First-principles data

indium titanate (In2TiO5) in Pnma, #62, vacant indium site, site 4c at 0.1 0.25 0.08, in the growth that favours it most / r²SCAN with HSE06 band edges (remark: further charges may be stable) / formation energy for E_F in the middle of the band gap: 4.59 eV
kyanite-type Al2GeO5 in P-1, #2, hydrogen interstitial, in the growth that favours it most / r²SCAN with HSE06 band edges / formation energy for E_F in the middle of the band gap: 0.89 eV
sodium zinc phosphate (NaZnPO4) in P2_1/c, #14, zinc antisite on the sodium site, in the growth that favours it most / r²SCAN with HSE06 band edges / formation energy for E_F in the middle of the band gap: -0.04 eV
In2 Se1 Te2 in Cc, #9, vacant indium site, site 4a at 0 0.09 0, in the growth that favours it most / r²SCAN+rVV10 with HSE06 band edges / formation energy for E_F in the middle of the band gap: 1.45 eV
Bi1 Br1 O2 Sr1 in Cmcm, #63, vacant oxygen site, in the growth that favours it most / r²SCAN with HSE06 band edges (remark: further charges may be stable) / formation energy for E_F in the middle of the band gap: 1.59 eV
Ca2 Se3 Sr1 in P-3m1, #164, calcium interstitial, in the growth that favours it most / r²SCAN+rVV10 with HSE06 band edges / formation energy for E_F in the middle of the band gap: 1.63 eV
chalcopyrite cadmium silicon arsenide in I-42d, #122, vacant arsenic site, in the growth that favours it most / r²SCAN with HSE06 band edges / formation energy for E_F in the middle of the band gap: 1.94 eV
Cu1 Te2 Y1 in P3m1, #156, magnesium on the yttrium site, in the growth that favours it most / r²SCAN+rVV10 with HSE06 band edges / formation energy for E_F in the middle of the band gap: 0.02 eV
O2 Rb1 Y1 in R-3m, #166, hydrogen interstitial, in the growth that favours it most / r²SCAN with HSE06 band edges / formation energy for E_F in the middle of the band gap: 1.09 eV
silver gallium telluride (AgGaTe2) in I-42d, #122, vacant tellurium site, in the growth that favours it most / r²SCAN+rVV10 with HSE06 band edges / formation energy for E_F in the middle of the band gap: 1.95 eV
Ag1 Cu3 O2 in R-3m, #166, vacant silver site, in the growth that favours it most / r²SCAN with HSE06 band edges / formation energy for E_F in the middle of the band gap: 0.50 eV
Cu2CdGeTe4 in I-42m, Ge vacancy, in the growth that favours it most / r²SCAN+rVV10 with HSE06 band edges (remark: further charges may be stable) / formation energy for E_F in the middle of the band gap: 2.40 eV
As4 Fe1 in C222_1, #20, phosphorus on the arsenic site, site 8c at 0.22 0.48 0.7, in the growth that favours it most / r²SCAN with HSE06 band edges / formation energy for E_F in the middle of the band gap: 0.25 eV
SrIn2Se4 in Fddd, In vacancy, site 32h at 0.09 0.0 0.95, in the growth that favours it most / r²SCAN+rVV10 with HSE06 band edges (remark: further charges may be stable) / formation energy for E_F in the middle of the band gap: 2.06 eV
K4BeP2 in R-3m, interstitial H, in the growth that favours it most / r²SCAN+rVV10 with HSE06 band edges (remark: further charges may be stable) / formation energy for E_F in the middle of the band gap: 1.04 eV
K2Zn(H2P2O7)2·2H2O in P-1, #2, neodymium on the zinc site, in the growth that favours it most / r²SCAN with HSE06 band edges / formation energy for E_F in the middle of the band gap: 2.31 eV